First-principles data

TiGe2 (P6222); PBEsol; volume of the unit cell (9 atoms) 139.3 Å³
TaVFe2Sb2 (P-4m2); r2SCAN; volume of the unit cell 202.0 Å³; number of atoms in the cell 12